ε-Ag3Sn (space group Pmmn, no. 59); r2SCAN meta-GGA; bare intraband plasma frequency ħω_p: 6.59 eV; minimum principal-axis bare plasma energy ħω_p,min: 6.17 eV; −ε′/ε″ (633 nm): 0.23; fraction of incident sunlight absorbed by an opaque specimen: 30 %; visible light transmittance of a 10 nm film: 18 %; average imaginary part of the interband relative permittivity (800–2500 nm): 25
Rb3PaV2Te6 (space group C2/m, no. 12); r²SCAN+rVV10 shifted to the HSE06 gap; refractive index n for 589 nm light polarised normal to (001): 2.56; index of refraction along b at a wavelength of 589 nm: 3.22; refractive index na at 589 nm: 3.23